First-principles data

SrBi₄Fe₄TiO₁₅ [Cm, monoclinic] was studied in DFT (r2SCAN), where its magnetic ordering temperature in the mean-field approximation equals 558 K, its Weiss temperature equals -618 K, its magnon energy bandwidth equals 77 meV and its max. magnon speed equals 19 km/s.
Within hybrid DFT (HSE06), K₂CuCl₂F₂ [Cmce, orthorhombic] is found to have a computed bandgap of 3.9 eV.
Within r2SCAN+rVV10, LuVBi2 [I4/mmm] is found to have a computed bandgap of 0.0 eV.
AlSe₂ [C2/m, monoclinic] was studied in r2SCAN+rVV10, where its energy above the ground-state hull equals 105 meV/atom, its energy of cohesion equals 3.77 eV/atom and its mass per unit volume equals 4.24 g/cm³.
CoCr(PO₄)₂ [P2₁/m, monoclinic] was studied in hybrid DFT (HSE06), where its maximum magnitude of the atomic-sphere moment μ(Co) equals 3.05 μ_B, its maximum magnitude of the atomic-sphere moment μ(Cr) equals 2.41 μ_B and its maximum magnitude of the atomic-sphere moment μ(O) equals 0.15 μ_B.
Within DFT-PBEsol, YGaN₂ [P2/m, monoclinic] is found to have a me* of 0.15 mₑ.
Within DFT (LDA), Pb3Mg2S3Se2 [R3m] (remark: doubtful: the gap is so narrow that the bands may be inverted) is found to have a me* of 0.26 mₑ.
Within hybrid DFT (HSE06), MoSiO₂ [P3m1, trigonal] (at a pressure of 4 GPa) is found to have a DOS near EF (about ±0.2 eV) of 0.229 states/eV per atom and an average Fermi velocity of 8.252 10⁵ m/s.
příbramite (CuSbSe2) [Pnma] was studied in r2SCAN + spin-orbit coupling (remark: The undoped crystal's own electrons and holes change the coefficient by 10 μV/K or more up to 10¹⁸ per cm³ at 600 K and up to 10²⁰ at 900 K, and the second set's often at heavier doping and lower temperature too. Those values, of which some even have their sign reversed, hang on the gap, and on giving electrons and holes the same relaxation time. r2SCAN usually makes a gap too narrow), where its intrinsic σ/τ along the a axis at 600 K equals 0.024 ×10¹⁸ per Ω m s, its intrinsic σ/τ along the a axis at 900 K equals 0.40 ×10¹⁸ per Ω m s, its intrinsic b-axis conductivity normalised by the relaxation time τ at 600 K equals 0.030 ×10¹⁸ per Ω m s, its intrinsic b-axis conductivity normalised by the relaxation time τ at 900 K equals 0.54 ×10¹⁸ per Ω m s, its σc/τ (undoped, 600 K) equals 0.0091 ×10¹⁸ per Ω m s and its σc/τ (undoped, 900 K) equals 0.13 ×10¹⁸ per Ω m s.
the Ti₂AlC/AlGaN₂(101̄0) contact was studied in DFT (r2SCAN), where its areal energy density of the interface equals -1.34 J/m^2.
Cd₂P₃I [C2/c, monoclinic] (at a temperature of 300 K) was studied in DFT (r2SCAN), where its lattice heat conductivity equals 2.4 W m⁻¹ K⁻¹, its isotopically pure κph equals 2.4 W m⁻¹ K⁻¹, its polycrystalline lattice thermal conductivity (100 nm grain size) equals 1.5 W m⁻¹ K⁻¹, its lattice contribution to the thermal diffusivity equals 1.6 mm²/s, its CV equals 1.55 MJ/(m³ K) and its heat-capacity-weighted phonon–phonon linewidth in per cent of frequency equals 1.8.
Zn2AsI [I-42d] was studied in r2SCAN+rVV10, where its V/N equals 27 Å3/atom.
amorphous B1O0.6N0.6 on 4H-SiC was studied in r2SCAN with hybrid band edges (remark: a learned potential made the glass), where its valence-band offset ΔEv (hole barrier) equals 0.658 eV.
Ca₄Ag₃Au [P4/mmm, tetragonal] was studied in DFT (r2SCAN), where its K0 equals 44 GPa.
Within r2SCAN+rVV10, pyrite-type PdSb₂(111) on top of hexagonal Pt₂B(0001) is found to have a shortest nearest-neighbor distance across the interface of 2.70 Å and a Φ(PdSb₂) − Φ(Pt₂B) of -0.90 eV.
AgRuNi2C [P4/mmm] was studied in DFT (r2SCAN), where its mass per unit volume equals 9.538 g/cm³, its average nearest-neighbor distance ⟨dNN⟩ equals 2.098 Å, its lattice constant a equals 3.856 Å, its unit-cell parameter c equals 3.962 Å and its average Ag-site bond length (12 nearest neighbors) equals 2.752 Å.